We ran DFT (r2SCAN) on TiCoGa$_2$ in No. 63 and found that its average volume per atom is 13.9 Å³ per atom.

We ran DFT (r2SCAN) on TaV2C2 in C2 and found that its average volume per atom is 11.1 Å³ per atom.